Computed values

Compound & Space group & Case & Theory & Result & experiment \\
\hline
Ra2AuTl intermetallic & Amm2 & - & PBEsol & electron-phonon-coupling-weighted log-average phonon energy 4.4 meV; clean-limit London penetration depth 80 nm; ξ_clean 2766 nm; product λ⟨ω²⟩ of EPC constant and mean square phonon frequency 13 meV² & - \\
AlCl3 & - & sheet, +1% biaxial strain in its plane & r2SCAN & VBM depth below vacuum 8.34 eV & - \\
sodium barium vanadium oxide (Na4Ba3V4O15) & R-3m & - & r²SCAN+U & mass density 3.61 g/cm^3; energy above the lowest-energy combination of other phases 84 meV atom⁻¹ & - \\
barium phosphide (Ba2P) & R-3m & - & PBEsol & bulk resistivity at room temperature 27.2 uOhm cm & - \\
WC-type NbN & - & -0.5% biaxial strain parallel to (0001) & PET-MAD-S 1.6 (machine-learned potential) & minimum optical phonon frequency ω_min at the Γ point (imaginary modes negative) 502.9 cm^-1 & - \\
AlAs:Be (N_Be = 10^19.3 cm⁻³, T_growth = 900 °C, anion share = 1) & - & - & VASP (PBEsol with hybrid band edges) & log10 of the free hole concentration p in cm⁻³ 18.14; log10 of the solubility limit in cm⁻³ 19.13; chemical potential excess over saturation 0.0623 eV & - \\
pyrochlore Lu2Sn2O7 & - & - & r2SCAN & formation energy -2.79 eV atom⁻¹ & - \\
Ba4Bi2O & I4/mmm & - & PBEsol & isotropic shear modulus μ (Hill approximation) 20.52 GPa; modulus of elasticity (Hill average) 51.79 GPa; C11 73.67 GPa; C12 19.44 GPa; C13 20.29 GPa & - \\
Na3MoO4Cl & P4/nmm & - & r2SCAN & formation energy -2.21 eV atom⁻¹ & - \\
Al3B5N8 & Cm & uniaxially strained by +2% along [100], zero transverse strain & r2SCAN & E_strained − E_unstrained 4.950 meV atom⁻¹; uniaxial stress σ (positive in tension) 10.85 GPa & - \\
MoPt3 intermetallic & Pm-3m & - & PBE & magnetic moment 0.47 μB/atom & - \\
gallium phosphide (GaP) & - & As incorporated on the P sublattice (AsP), sublattice concentration 1/16 & PBE+D3(BJ) & computed largest gap near E_F 1.605 eV; computed HOMO-LUMO energy gap ΔE_HL 1.605 eV & undoped GaP (zincblende, F-43m): band gap = 2.25 eV (indirect) \\
VFe3 & P42/mnm & - & r2SCAN & mass density 7.50 g/cm^3; energy above the lowest-energy combination of other phases 7 meV atom⁻¹; atomization energy per atom 4.77 eV atom⁻¹; total DOS at the Fermi energy 0.36 per eV per atom & - \\
Cs3TiCl4F2 & I4/mmm & - & PBE & formation energy -2.33 eV atom⁻¹ & - \\
TiAl2Si & I4/mmm & - & r2SCAN & magnetic moment 0.00 μB/atom & - \\
Na2RaSrAs2 & P4/nmm & - & r²SCAN with spin-orbit coupling & r2SCAN+SOC band gap 0.63 eV & - \\